Computed values

Rb2PdH6 (Fm-3m)
functional: MS1
CBM effective mass: 0.74 m_e

C14H14ClN3O (P-1)
functional: r2SCAN+rVV10
CBM effective mass: 12.00 m_e

ordered Al0.5Ga0.5N (P3m1), under uniaxial strain of -1.2% in the [0001] direction
functional: DFT (PBEsol)
CBM effective mass: 0.24 m_e

Li2TaNbO6 (Amm2)
functional: AM05
remark: doubtful
CBM effective mass: 2.72 m_e

Sr3LaTa3O12 (R3m)
functional: DFT (r2SCAN)
CBM effective mass: 1.60 m_e

KMoF6 (Immm)
functional: r2SCAN+U
CBM effective mass: 21.00 m_e

NaCaMn3Si5O14(OH) (P-1)
functional: r2SCAN+U
CBM effective mass: 0.46 m_e

B5AlN4P2 (R3), -0.5% equibiaxial strain in (0001)
functional: hybrid DFT (HSE06)
CBM effective mass: 0.66 m_e

CsCu3Se2 (P-3m1)
functional: DFT (r2SCAN)
remark: doubtful: two programs disagree under PBEsol
CBM effective mass: 0.41 m_e

GaGeP (P3m1)
functional: DFT (r2SCAN)
remark: doubtful
CBM effective mass: 0.17 m_e

Cs4SrF6 (R-3c)
functional: DFT (r2SCAN)
CBM effective mass: 0.52 m_e

Ga2B2P3Sb (R3m), +1.5% equibiaxial strain in (0001)
functional: TASK
CBM effective mass: 0.20 m_e

SnBr2I2 (C2/c)
functional: PBEsol+D3(BJ)
remark: doubtful
CBM effective mass: 0.51 m_e

C6Al2Cl10N2S4 (P-1), +1% uniaxial strain along [001]
functional: rVV10
CBM effective mass: 1.90 m_e

Tl2PbRh2O6 (C2/m)
functional: DFT (r2SCAN)
CBM effective mass: 0.56 m_e

ordered AtBr2.5Cl0.5 (Cm)
functional: rVV10
CBM effective mass: 0.31 m_e